DFT results

Mo3CoB3 (space group Cmcm)
functional: r²SCAN+rVV10
volume per atom: 10.1 Å3/atom

CrB-type ScSi (space group Cmcm)
functional: DFT-LDA
volume per atom: 17.1 Å3/atom